Ta2O2N in P-3 by r2SCAN meta-GGA => cell volume 348.9 Å³, number of atoms in the cell 30
HfWO5 in I4mm by DFT (PBEsol) => unit cell volume (14 atoms) 268.6 Å³